Q: What does r2SCAN+rVV10 give for C7H16ClNO4 [P2_1]?
A: The shear modulus μ is 8.3 GPa, the tensile modulus is 21.9 GPa, the Poisson's coefficient ν is 0.32, the mass density is 1.52 g/cm3, the bulk modulus under hydrostatic loading is 17.9 GPa and the universal anisotropy index (5G_V/G_R + K_V/K_R − 6) is 1.1.